Simulation summary

r²SCAN+rVV10 gives cubic Zn7BeTe8 (#216) a magnetic moment per formula unit of 0.00 μB.

DFT (r2SCAN) predicts that hexagonal Hf6FeSn2 (#189) has a magnetic moment of 0.88 μB per formula unit.

SOGGA11 gives FeCoGa2 (C2/m) a magnetic moment per formula unit of 0.31 μB.

DFT (r2SCAN) gives rhombohedral Pt3Au2Ga6Al4 (#166) a total magnetic moment per formula unit of 0.00 μB.